First-principles data

Task: estimate the r2SCAN meta-GGA result for the tetragonal Nb5Ge3 (110) surface (a half-occupied layer of Ge termination above 2 Nb).
Answer: isotropic surface stress f (tensile positive) 3.3 N/m